Computed values

| formula | symmetry | method | result |
|---|---|---|---|
| NaBaP$_{3}$O$_{9}$ | P2$_{1}$2$_{1}$2$_{1}$ | r2SCAN+rVV10 | unit cell volume 767.8 Å³; number of atoms in the cell 56 |
| Y2SSe2 | R-3m | DFT-LDA | volume of the conventional unit cell (hexagonal axes) 378.3 Å³; number of atoms in the cell 15; volume per atom 25.22 Å³ |
| BaZnMoF$_{7}$ | P2$_{1}$/c | r2SCAN+U | conventional cell volume (Z = 4) 555.6 Å³; volume per atom 13.89 Å³ |
| GeP$_{4}$S$_{7}$ | P$\bar{3}$m1 | rev-vdW-DF2 | cell volume 220.7 Å³; number of formula units Z 1; volume per atom 18.39 Å³ |